With r2SCAN, we obtain for orthorhombic YIrIn₂ (Cmcm, No. 63) an ε_2 at 0.5 eV excluding the intraband (Drude) term of 42, an ε_2 at 0.75 eV excluding the intraband (Drude) term of 27, an ε_2 at 1 eV excluding the intraband (Drude) term of 27, an ε_2 at 1.25 eV excluding the intraband (Drude) term of 20, an ε_2 at 1.5 eV excluding the intraband (Drude) term of 19 and an ε_2 at 2 eV excluding the intraband (Drude) term of 18.
With r2SCAN, we obtain for orthorhombic Y₃IrPdAl₂Sn₂ (Amm2, No. 38) an ε_2 at 3 eV excluding the intraband (Drude) term of 13 and an ε_2 at 5 eV excluding the intraband (Drude) term of 8.6.